Computed values

We ran DFT (r2SCAN) on a chemically disordered alloy of Cr1.5Mo1.5Ge (Pm-3n) and found that its average magnitude of the local Mo spin moment (atomic spheres) is 0.18 Bohr magnetons and its average magnitude of the local Cr spin moment (atomic spheres) is 1.97 Bohr magnetons.
We ran DFT (r2SCAN) on a chemically disordered alloy of Fe0.375Si2.625N4 (P63/m) and found that its average magnitude of the local Fe spin moment (atomic spheres) is 2.82 Bohr magnetons.